First-principles data

r2SCAN+rVV10 gives Sn$_2$SiS$_4$ (P2$_1$/c, monoclinic) a pressure derivative of the band gap of -281 meV/GPa, a computed band gap volume deformation potential of 4.69 eV, a computed derivative of the smallest direct gap with respect to ln V of 4.07 eV and a bulk modulus B of 16.7 GPa. r²SCAN gives Ba3Ag2Al7 (R-3m) a R(450 nm) of 56 %, a R(550 nm) of 62 %, a R(633 nm) of 59 % and a R(650 nm) of 59 %.